monoclinic RbTlCuAuI4 in C2, monoclinic, uniaxially strained by +0.5% along [100] / PBEsol / lowest optical phonon at the zone centre (negative if imaginary) 19.45 cm⁻¹
monoclinic ordered Hf0.25Zr0.75C in Cm, monoclinic, at the lattice parameters of HfZr3B4 / PBEsol / lowest optical phonon at the zone centre (negative if imaginary) 125.2 cm⁻¹